DFT results

PBEsol+DMFT gives ZrNb2WS8 (P3m1) a maximum dynamically screened moment of a d shell in the paramagnetic state of 0.263 Bohr magnetons, a largest unscreened (instantaneous) d-shell local moment of 1.692 Bohr magnetons and a quasiparticle mass enhancement of 1.165.

PBEsol+DMFT gives MgHfNi4 (F-43m) a maximum dynamically screened moment of a d shell in the paramagnetic state of 0.069 Bohr magnetons, a largest unscreened (instantaneous) d-shell local moment of 1.004 Bohr magnetons and a quasiparticle mass enhancement of 1.356.

PBEsol+DMFT gives CoRuAu2 (I-4m2) a maximum dynamically screened moment of a d shell in the paramagnetic state of 1.725 Bohr magnetons and a largest unscreened (instantaneous) d-shell local moment of 1.937 Bohr magnetons.

PBEsol+DMFT gives Heusler ZrPd2Al a maximum dynamically screened moment of a d shell in the paramagnetic state of 0.031 Bohr magnetons, a largest unscreened (instantaneous) d-shell local moment of 0.776 Bohr magnetons and a quasiparticle mass enhancement of 1.014.

PBEsol+DMFT gives wolframite-type NiMoO4 (-2% biaxial strain parallel to (010)) (remark: not the ground state) a maximum dynamically screened moment of a d shell in the paramagnetic state of 1.828 Bohr magnetons and a largest unscreened (instantaneous) d-shell local moment of 1.881 Bohr magnetons.

PBEsol+DMFT gives MoPtGa (Cmmm) (uniaxially strained by -1% along [100]) a maximum dynamically screened moment of a d shell in the paramagnetic state of 0.144 Bohr magnetons, a largest unscreened (instantaneous) d-shell local moment of 1.776 Bohr magnetons and a quasiparticle mass enhancement of 1.110.

PBEsol+DMFT gives PtNi2In4 (R-3m) a maximum dynamically screened moment of a d shell in the paramagnetic state of 0.061 Bohr magnetons, a largest unscreened (instantaneous) d-shell local moment of 0.965 Bohr magnetons and a quasiparticle mass enhancement of 1.165.

PBEsol+DMFT gives TaVTi4Ga2 (I4/mmm) (-2% biaxial strain parallel to (001)) a maximum dynamically screened moment of a d shell in the paramagnetic state of 1.244 Bohr magnetons, a largest unscreened (instantaneous) d-shell local moment of 2.201 Bohr magnetons and a quasiparticle mass enhancement of 1.646.

PBEsol+DMFT predicts that Ti2TaAl3 (Cmmm) (-3.6% uniaxial strain along [100]) has a maximum dynamically screened moment of a d shell in the paramagnetic state of 0.206 Bohr magnetons, a largest unscreened (instantaneous) d-shell local moment of 1.633 Bohr magnetons and a quasiparticle mass enhancement of 1.165.

PBEsol+DMFT gives Ti3RhPt2 (P4/mmm) a maximum dynamically screened moment of a d shell in the paramagnetic state of 0.282 Bohr magnetons, a largest unscreened (instantaneous) d-shell local moment of 1.626 Bohr magnetons and a quasiparticle mass enhancement of 1.246.

PBEsol+DMFT gives LaTi2Si2N (I4/mmm) (constrained to the LaRu2Si2N lattice) a maximum dynamically screened moment of a d shell in the paramagnetic state of 0.297 Bohr magnetons, a largest unscreened (instantaneous) d-shell local moment of 1.677 Bohr magnetons and a quasiparticle mass enhancement of 1.228.

PBEsol+DMFT predicts that a Mo substitutional on Cd in CdSnP2 chalcopyrite (1 of 8 replaced) has a maximum dynamically screened moment of a d shell in the paramagnetic state of 0.268 Bohr magnetons and a largest unscreened (instantaneous) d-shell local moment of 1.663 Bohr magnetons.

PBEsol+DMFT predicts that perovskite TlMnF3 (uniaxially strained by +2% along [001]) has a maximum dynamically screened moment of a d shell in the paramagnetic state of 4.904 Bohr magnetons and a largest unscreened (instantaneous) d-shell local moment of 4.914 Bohr magnetons.

PBEsol+DMFT gives Fe2Al3 (P-3m1) a maximum dynamically screened moment of a d shell in the paramagnetic state of 0.962 Bohr magnetons, a largest unscreened (instantaneous) d-shell local moment of 1.913 Bohr magnetons and a quasiparticle mass enhancement of 2.219.

PBEsol+DMFT predicts that V3WCN2 (Imm2) (-2.4% biaxial strain in the (010) plane) has a maximum dynamically screened moment of a d shell in the paramagnetic state of 0.212 Bohr magnetons, a largest unscreened (instantaneous) d-shell local moment of 1.772 Bohr magnetons and a quasiparticle mass enhancement of 1.277.

PBEsol+DMFT gives B2 MnPd (Pm-3m) (+1% biaxial strain in the (110) plane) (remark: not the ground state) a maximum dynamically screened moment of a d shell in the paramagnetic state of 3.987 Bohr magnetons and a largest unscreened (instantaneous) d-shell local moment of 4.062 Bohr magnetons.